| Compound | Symmetry | Theory | Result |
|---|---|---|---|
| Ag12Sn3Sb (silver tin antimonide) | Fmm2, no. 42 | PBEsol | unit cell volume 1169 Å³; number of atoms in the cell 64 |
| RbAgBr2 (rubidium silver bromide) | R-3m, no. 166 | PBEsol | unit cell volume (hexagonal axes, Z = 3) 356.8 Å³; volume per atom 29.73 Å³ |
| NiFe2TiO6 | R3 | HSE06 | cell volume (hexagonal axes) 301.5 Å³; number of atoms in the cell 30; volume per atom 10.05 Å³ |
| AgAlO2 (silver aluminum oxide) | P6_3/mmc, no. 194 | r2SCAN+rVV10 | cell volume V (8 atoms) 87.28 Å³ |
| Mn | Fm-3m, no. 225 | PBEsol | cell volume V 41.39 Å³; number of atoms in the cell 4 |
| CdSn2Bi2 intermetallic | I4/mmm, no. 139 | r2SCAN+rVV10 | volume of the conventional unit cell 345.1 Å³; number of atoms in the cell 10; volume per atom 34.51 Å³ |
| Mg2Fe3Al intermetallic | R-3m, no. 166 | PET-OMat-S (machine-learned potential) | volume of the unit cell (hexagonal axes, Z = 3) 263.9 Å³ |
| La4SnSi (lanthanum tin silicide) | P2_1/m, no. 11 | r²SCAN | unit cell volume (12 atoms) 375.6 Å³ |
| Ni7Ti2O11 (nickel titanium oxide) | P-1, no. 2 | r2SCAN+U | unit cell volume (Z = 1) 197.6 Å³ |
| HgCd3O4 | Pmmm | BEEF-vdW | unit cell volume (8 atoms) 114.5 Å³ |
| GeCSi10 | Cm, no. 8 | GFN1-xTB (tight binding) | cell volume 485.6 Å³; number of formula units Z 2 |
| CeScN2 (cerium scandium nitride) | R-3m, no. 166 | r²SCAN | unit-cell volume (hexagonal axes, 12 atoms) 164.6 Å³; volume per atom 13.72 Å³ |
| Sc4AsS4 | I4/m, no. 87 | r²SCAN | volume of the conventional unit cell (Z = 2) 364.1 Å³ |
| Ti2W3CN4 | P3m1, no. 156 | PBEsol | volume of the conventional unit cell (Z = 1) 98.68 Å³; volume per atom 9.868 Å³ |
| TaW3 intermetallic | Fm-3m, no. 225 | PBE | unit cell volume 266.0 Å³; number of atoms in the cell 16; volume per atom 16.62 Å³ |
| MgWO4 (magnesium tungsten oxide) | P-43m, no. 215 | HSE06 | unit cell volume 81.06 Å³; number of formula units Z 1; volume per atom 13.51 Å³ |
| NbRhIn | Immm | r²SCAN | cell volume V (12 atoms) 205.7 Å³; volume per atom 17.14 Å³ |
| YHfZn4 intermetallic | Pmmm, no. 47 | r²SCAN | unit cell volume 108.0 Å³; number of atoms in the cell 6; volume per atom 18.00 Å³ |
| LaAuSbH | P3m1, no. 156 | r²SCAN | unit cell volume (Z = 1) 84.27 Å³; volume per atom 21.07 Å³ |
| BaNiS3 (barium nickel sulfide) | P6_3/mmc, no. 194 | PET-OMAD-S (machine-learned potential) | volume of the conventional unit cell (10 atoms) 203.3 Å³ |
| Sn3Se (tin selenide) | Pmm2, no. 25 | r²SCAN | unit cell volume 112.2 Å³; number of atoms in the cell 4; volume per atom 28.05 Å³ |
| CsLiI2 (cesium lithium iodide) | Immm, no. 71 | PBEsol | cell volume V 653.0 Å³; number of formula units Z 4 |
| Hg5STe4 | Imm2 | r²SCAN | unit cell volume (20 atoms) 669.9 Å³ |
| Al2B4N3P3 | Cm | PBE+D3(BJ) | unit cell volume (24 atoms) 305.5 Å³ |